Calculated properties

We ran DFT-r2SCAN on the MgIr3Ga2 (100) surface in P4/mmm (terminated by a half layer of MgGa2, with 3 Ir beneath) and found that its surface energy is 2.22 J/m².
We ran r²SCAN+U shifted to the HSE06 gap on Li3Fe2HP4O14 in P-1 and found that its refractive index extrapolated to infinite wavelength is 1.62, its electronic contribution to the dielectric constant is 2.62, its refractive index at 589 nm is 1.63, its birefringence Δn at long wavelengths is 0.044, its Δn at 589 nm is 0.047 and its Abbe number is 63.
We ran DFT-PBEsol on Sr6PtAg in Amm2 (remark: without LO-TO splitting) and found that its highest phonon wavenumber at q = 0 (without LO–TO splitting) is 126 cm^-1.
When HfZr2Fe3 in P4/mmm is calculated with DFT-r2SCAN, the AFM–PM transition temperature TN is 537 K, the mean-field estimate of the ordering temperature is 639 K, the Curie–Weiss temperature is 296 K and the lowest magnon velocity is 40 km s⁻¹.
When InHfS2 in R-3m is calculated with DFT-r2SCAN, the D(EF) is 0.40 per eV per atom.
We ran Stillinger-Weber (force field) on Zn5S2Te3 in Imm2 and found that its incompressibility is 82 GPa.
When Y2MnRh3 in R-3m is calculated with r²SCAN+SOC, the magnetocrystalline anisotropy constant is 0.20 MJ/m³ and the MCA energy is 0.14 meV per magnetic atom.
We ran DFT-r2SCAN on SrPt12B6 in R-3m and found that its magnitude of the B quadrupole coupling constant is 1.74 MHz and its frequency of the uppermost B NQR line is 0.869 MHz.
When BaAg2GeTe4 in I222 is calculated with r²SCAN's bands fitted to HSE06's (with spin-orbit coupling), the Eg used (HSE06+SOC, < 0 for band overlap) is 0.10 eV.
When Ca3In8 in C2/m is calculated with DFT-r2SCAN, the PDOS(EF) of calcium 3d orbitals per eV per atom of Ca is 0.43, the PDOS(EF) of indium 5s orbitals per eV per atom of In is 0.085 and the PDOS(EF) of indium 5p orbitals per eV per atom of In is 0.32.
When Sr2FeScO5 in Cmc21 is calculated with r²SCAN+U, the averaged Sr self-IFC is 141 N/m, the averaged Fe self-IFC is 322 N/m, the averaged Sc self-IFC is 215 N/m and the averaged O self-IFC is 160 N/m.
We ran r²SCAN with HSE06 band edges on Zn on Ca's site in CaZnF4 in I41/a (remark: further charges may be stable) and found that its emission bandwidth at 300 K for electron capture by a center of charge +1 is 1.00 eV.
We ran DFT-r2SCAN on RbLiCrO4 in P31c and found that its modulus of rigidity (G) is 15 GPa and its tensile modulus is 39 GPa.
When Mn replacing Mg (MnMg) in Mg2Al2Se5 in P-3m1 is calculated with r²SCAN+rVV10 with HSE06 band edges, the ZPL (e⁻ capture at q = +1) is 1.57 eV, the reorganization energy for electron capture by the q = +1 defect is 0.44 eV, the mean energy of the phonons coupled to electron capture by a center of charge +1 is 28 meV, the lower limit on the Huang–Rhys factor for electron capture by a center of charge +1 is 15.3 and the photoluminescence peak energy for radiative recombination of a conduction-band electron with the defect in charge state +1 is 1.14 eV.
We ran HSE06+SOC on In0.1875Ga0.8125P0.8125Sb0.1875/Hg0.375Zn0.625S (substrate: Ge(110)) and found that its VBM of the first layer relative to the second layer is 0.939 eV, its calculated Eg(first layer) is 1.671 eV and its calculated Eg(second layer) is 1.799 eV.
When Pb4FeSb6S14 in P21/c is calculated with r²SCAN shifted to the HSE06 gap, the refractive index extrapolated to infinite wavelength is 3.00, the electronic contribution to the dielectric constant is 9.02, the refractive index at 589 nm is 3.36, the birefringence Δn at long wavelengths is 0.253, the Δn at 589 nm is 0.418 and the direct absorption edge (α = 1 μm⁻¹) is 2.44 eV.
When SrHgO2 in R-3m is calculated with DFT-HSE06, the calculated direct band gap is 4.26 eV, the calculated band-gap energy (incl. SOC) is 3.98 eV, the ρ is 6.52 g/cc and the E_compound − E_competing phases is -193 meV/atom.
We ran DFT-r2SCAN on Na5C8S2 in Amm2 (non-spin-polarized) and found that its formation enthalpy is -0.46 eV atom⁻¹.
When MgS2O7 in P-1 is calculated with DFT-r2SCAN, the formation enthalpy is -1.79 eV atom⁻¹.
When Y6CrGe in Pmc21 is calculated with DFT-r2SCAN, the formation enthalpy is -0.22 eV atom⁻¹.
When the CaSc4Pd5 (001) surface in P4/mmm (terminated by a half layer of Ca, with Pd beneath) is calculated with DFT-r2SCAN, the work function φ is 2.25 eV.
We ran r²SCAN+rVV10 on Sn4Bi3 in R-3m and found that its incompressibility is 48 GPa.
When TaNb2W2Mo4 in C2/m is calculated with DFT-r2SCAN, the elastic modulus c11 is 377 GPa, the elastic modulus c12 is 155 GPa, the elastic modulus c13 is 211 GPa, the elastic modulus c22 is 439 GPa, the elastic modulus c23 is 163 GPa and the elastic modulus c33 is 394 GPa.
We ran DFT-r2SCAN on LaAu5Si2 in Immm and found that its Si 3p electron count per atom (filled states) is 3.2 and its EF-referenced center of mass of the occupied Si 3p partial DOS is -4.08 eV.
We ran r²SCAN+rVV10 shifted to the HSE06 gap on C9H3BCl4F2N2 in P-1 and found that its direct absorption edge (α = 10 μm⁻¹) is 2.17 eV and its ideal PCE at 0.5 μm absorber thickness (direct transitions only) is 19.3 %.
When InAsSe in Pnma (600 K) is calculated with r²SCAN+rVV10, the lattice thermal conductivity is 2.4 W/(m·K), the lattice contribution to thermal conductivity in the isotopically pure limit is 2.4 W/(m·K), the κ_lat (grain size 100 nm) is 1.8 W/(m·K), the phonon thermal diffusivity is 1.6 mm²/s, the heat capacity at constant volume (Cv) is 1.53 MJ/(m³ K) and the Cv-weighted anharmonic phonon linewidth as % of frequency is 3.3.
When MnAlIrO6 in P-31c is calculated with r²SCAN+U, the absolute value of the spin moment μS at the Mn site (SOC included) is 2.92 Bohr magnetons, the absolute value of the spin moment μS at the Ir site (SOC included) is 0.72 Bohr magnetons, the absolute value of the spin moment μS at the O site (SOC included) is 0.16 Bohr magnetons and the net μ_spin (SOC) is 1.24 μB per formula unit.
We ran DFT-r2SCAN on Ba3Be3AsP2H3 in R3 and found that its lowest optical-branch frequency at the BZ center (negative for an imaginary mode) is 79.64 cm^-1, its mean high-frequency relative permittivity is 8.087, its long-wavelength refractive index n∞ averaged over polarisation directions is 2.844 and its signed birefringence (nε − nω) is -0.150.
When Hf4NbC4 in I4/m is calculated with DFT-r2SCAN, the principal component of the electric field gradient at the hafnium site is 13.8 ×10²¹ V/m², the asymmetry parameter η of the Hf EFG tensor is 0.11, the magnitude of the Hf quadrupole coupling constant is 1124 MHz, the frequency of the uppermost Hf NQR line is 241 MHz, the principal component of the electric field gradient at the niobium site is 20.5 ×10²¹ V/m² and the asymmetry parameter η of the Nb EFG tensor is 0.00.
When DyMnO3 in Pnma is calculated with r²SCAN+U, the shortest Mn–O bond length is 1.91 Å and the shortest Dy–O bond length is 2.24 Å.
We ran r²SCAN+rVV10 shifted to the HSE06 gap on Cs2NpO2S2 in C2/m and found that its principal refractive index at 589 nm (18° from a) is 2.02, its refractive index (589 nm, 11° from c) is 2.25 and its RI at 589 nm (along b) is 2.72.
When C14H14Cu2I2N4 in P-1 is calculated with r²SCAN+rVV10, the average Bader volume per Cu atom is 14.0 Å³, the average Bader volume per C atom is 9.7 Å³, the average Bader volume per N atom is 12.8 Å³, the average Bader volume per H atom is 6.2 Å³ and the average Bader volume per I atom is 48.3 Å³.